Computed values

Ag3SCl (R3) by PET-MAD-S 1.6 (machine-learned potential) → unit-cell volume (hexagonal axes) 328.5 Å³, number of atoms in the cell 15
BSe (R-3m) by r2SCAN+D3(BJ) → conventional cell volume (hexagonal axes) 194.0 Å³, number of atoms in the cell 12, volume per atom 16.17 Å³
K2Ag2SeTe (P4mm) by PBEsol → volume of the unit cell 162.2 Å³, number of formula units Z 1
Ba4C4BrCl (C2) by TM → unit cell volume 531.4 Å³, number of formula units Z 2
MgZnIn (F-43m) by PBEsol → unit-cell volume 255.4 Å³, number of formula units Z 4
Ti7V (P-6m2) by MEAM (force field) → conventional cell volume (8 atoms) 136.6 Å³
Ti3S2Se2Te2 (P3m1) by rVV10 → unit cell volume 210.8 Å³, number of formula units Z 1, volume per atom 23.42 Å³
PbSn2Te3 (P-3m1) by PBEsol → conventional cell volume 191.3 Å³, number of atoms in the cell 6
SiO2 (C2221) by PET-OMat-S (machine-learned potential) → cell volume V 374.9 Å³, number of formula units Z 8, volume per atom 15.62 Å³
TlAgTe3 (C2/c) by r2SCAN+rVV10 → unit cell volume (Z = 4) 638.2 Å³, volume per atom 31.91 Å³
YAlSe3 (R32) by MACE-MPA-0 (machine-learned potential) → volume of the unit cell (hexagonal axes, 30 atoms) 748.7 Å³
AlNi (R-3m) by r2SCAN → cell volume V (hexagonal axes) 73.22 Å³, number of formula units Z 3, volume per atom 12.20 Å³
Heusler Rh2MnGe (Fm-3m) by r2SCAN → cell volume V (Z = 4) 220.0 Å³
RhAsTe (P213) by LDA → volume of the unit cell (12 atoms) 229.5 Å³
KTaO3 (Pm-3m) by PBEsol → volume of the unit cell 63.52 Å³, number of formula units Z 1
Ni2Ir (Cmcm) by r2SCAN+rVV10 → unit-cell volume 141.2 Å³, number of formula units Z 4
CaZnSi (P4/nmm) by r2SCAN+D3(BJ) → unit cell volume 119.8 Å³, number of formula units Z 2
MgHfIrZn (F-43m) by optB88-vdW → volume of the conventional unit cell 267.6 Å³, number of atoms in the cell 16, volume per atom 16.73 Å³
Nd2Fe3MnSi4 (P-4m2) by PBE → unit-cell volume 159.7 Å³, number of formula units Z 1
BaAg2Ge2 (I4/mmm) by r2SCAN+rVV10 → volume of the unit cell 225.8 Å³, number of formula units Z 2, volume per atom 22.58 Å³
MgCd2ZnS4 (Pm) by r2SCAN → cell volume V 185.7 Å³, number of formula units Z 1
TiNiGe (P-62m) by r2SCAN → volume of the unit cell (9 atoms) 123.5 Å³
ScInSe2 (R-3m) by r2SCAN+rVV10 → unit cell volume (hexagonal axes, 12 atoms) 300.7 Å³
Zn5SeTe4 (I-4) by HSE06 → cell volume V 555.2 Å³, number of formula units Z 2
Ta4FeRu2 (I4/mmm) by r2SCAN → conventional cell volume 222.5 Å³, number of atoms in the cell 14, volume per atom 15.89 Å³
V4Mn5Ga (P4/mmm) by r2SCAN → unit cell volume 137.0 Å³, number of atoms in the cell 10
Tm4O4(BO3)Cl (P21/c) by r2SCAN → unit cell volume (52 atoms) 692.1 Å³
GeS (R3m) by PBEsol → unit cell volume (hexagonal axes, Z = 3) 115.1 Å³
Y2Zn6Ge3 (P-62m) by r2SCAN → conventional cell volume 195.8 Å³, number of atoms in the cell 11
orthorhombic SiAs2 by r2SCAN+D3(BJ) → volume of the conventional unit cell (24 atoms) 553.2 Å³
NiCo2Sn2 (P-6m2) by PBEsol (remark: not the ground state) → unit cell volume (5 atoms) 75.19 Å³
ScAlN2 (P-6m2) by LDA → unit cell volume (4 atoms) 45.31 Å³